compound; space group; functional; result
SrLaAgSe3; Pnma; r²SCAN+rVV10; "NN Ag–Se separation 2.62 Å; NN La–Se separation 2.99 Å; NN Sr–Se separation 3.13 Å"
Tl₃WBr₆; P2₁/c; r²SCAN+U+rVV10; "NN W–Br separation 2.62 Å; NN Tl–Br separation 3.21 Å"